First-principles data

When Pb4SiGe3 [Pmm2] (on the lattice of Sn4SiGe3) is calculated with SOGGA, the density of states within about 0.2 eV of the Fermi level is 0.233 states/eV per atom.
When the (101) surface of Pt5AgSi [P4/mmm] (ending in Pt over Pt and Pt and, on the other side, ending in Pt over Pt and AgSi) is calculated with DFT (r2SCAN), the mean surface energy is 1.78 J/m² and the mean tensile surface stress averaged over directions is 1.4 N/m.
We ran r²SCAN+rVV10 on RbErZnTe₃ [Cmcm, No. 63] and found that its mean electron effective mass is 0.48 electron masses.
We ran r²SCAN+rVV10 with HSE06 band edges on N on Se's site in MgZnSe2 [R3m] (site 3a at 0 0 0.62) (remark: further charges may be stable) and found that its zero phonon line (electron capture at charge 0) is 2.22 eV, its relaxation energy (electron capture at charge 0) is 0.60 eV, its mean phonon energy (electron capture at charge 0) is 17 meV, its lower bound on the Huang Rhys factor (electron capture at charge 0) is 35.4, its classical barrier to nonradiative capture (electron capture at charge 0) is 1.08 eV and its emission peak if radiative (electron capture at charge 0) is 1.61 eV.